Formula, Space group, Method, Remark, Total magnetic moment [μB/formula unit]
Ba₂LaRuS₃O₃, Fmm2, r²SCAN+D3(BJ)-ATM, another spin order may be lower, 2.99
Ni₂Th₃N₅, Immm, r2SCAN, -, 0.00
Lu₂Ni₂O₇, C2/m, r²SCAN+U, -, 0.00
Fe2ThUO6, Pmc21, r²SCAN+U, -, 2.0
LaSi₂, P4₃32, r2SCAN, -, 0.00
TiSe₃, P2₁/m, vdW-DF-cx, -, 0.00
SmOF, P63mc, vdW-DF-cx, 4f moments left out, 0.00
LiMgRhH₆, F4̄3m, r2SCAN, -, 0.00
La₃Ni, Pnma, RPBE, -, 0.00
Ta6Fe7, R-3m, r2SCAN, other calculations of this phase find no net moment, 13.43
Li₂GaGeO₃N, Pmn2₁, HSE06, -, 0.00
CoRuAs, F-43m, MS-B86bl, doubtful, 0.00
rock-salt BaO, Fm-3m, r²SCANh, -, 0.00
Ag₅Sc₂Cl₁₂, C2/m, r²SCAN+rVV10, -, 0.00
EuAl₂Cl₈, P2/c, r²SCAN+rVV10, -, 7.00
CsK₇Fe₂O₆, C2/m, r2SCAN, another spin order may be lower, 8.0
FePS3, P-1, r²SCAN+rVV10, -, 0.00
NaCaBiSe₃, Cc, r²SCAN+rVV10, -, 0.00
CsGe7P15, R3m, r²SCAN+rVV10, -, 0.00
Ba4SrRh2Pd2Ge4H5F, Imm2, PBEsol, -, 0.00
Hf₂Zr₂Al₃C₆, P6₃/mmc, r2SCAN, -, 0.00
KLa₂V₃O₉, C2/m, r2SCAN, -, 0.00
VSSe, P63mc, rVV10, other calculations of this phase find no net moment, 0.78
SbFeO₃, Pm, HSE06, not the ground state, 5.0